Simulation summary

Within r2SCAN meta-GGA, the La-Ag-Ga compound La3Ag3Ga (C2/m, No. 12) is found to have a ħω_p of 2.25 eV, a root-mean-square Fermi velocity of 2.46 ×10⁵ m/s, a resistivity–mean free path product (ρλ) of 26.1 ×10⁻¹⁶ Ω m², a lowest free-carrier plasma energy of 1.80 eV, a maximum Drude plasma frequency of 2.81 eV and a product of resistivity and electron mean free path along the most favourable axis of 17.8 ×10⁻¹⁶ Ω m².
strontium lutetium oxide (SrLu2O4) (Fd-3m, No. 227) was studied in r2SCAN meta-GGA, where its number of 5d electrons per lutetium atom in filled states equals 1.2, its VBM-referenced center of mass of the occupied Lu 5d partial DOS equals -2.28 eV, its number of 4f electrons per lutetium atom in filled states equals 14, its VBM-referenced center of mass of the occupied Lu 4f partial DOS equals -1.59 eV, its number of 2p electrons per oxygen atom in filled states equals 5.0 and its VBM-referenced center of mass of the occupied O 2p partial DOS equals -1.73 eV.
BeAl2SiN4 (I-4) was studied in r2SCAN meta-GGA, where its theoretical density equals 3.26 g/cm³, its E_hull (compound itself excluded from the hull) equals 39 meV atom⁻¹ and its cohesive energy per atom equals 5.83 eV atom⁻¹.
Within r²SCANh, barium strontium gold arsenide (BaSrAuAs) (F-43m, No. 216) is found to have a volume per atom of 29.7 Å³ per atom.
SrRu2Ga5 (Immm) was studied in r2SCAN meta-GGA, where its width of the hyperbolic region equals 0.00 eV and its mean imaginary part of the interband dielectric function from 800 to 2500 nm equals 37.
Within r2SCAN meta-GGA, NaHSeO4 (P21/c, No. 14) (calculated at 300 K) is found to have a κ_ph ∥ a of 1.2 W/m-K, a lattice thermal conductivity κ_l in the b direction of 1.4 W/m-K and a LTC along the c-axis of 1.1 W/m-K.
Ta2WSe6 (C2/m) was studied in r²SCAN+rVV10, where its Ta-site V_zz equals -16.0 ×10²¹ V/m², its Ta quadrupolar asymmetry parameter η_Q equals 0.09, its magnitude of the Ta quadrupole coupling constant equals 1226 MHz, its Ta NQR frequency ν_NQR (highest line) equals 263 MHz, its W-site V_zz equals -19.4 ×10²¹ V/m² and its W quadrupolar asymmetry parameter η_Q equals 0.69.
a-In25.9Mg6.7Zn5.9Sn3.3O58.2 was studied in r²SCAN with HSE06's shift (remark: a learned potential made the glass), where its real part of the refractive index at 633 nm equals 2.074.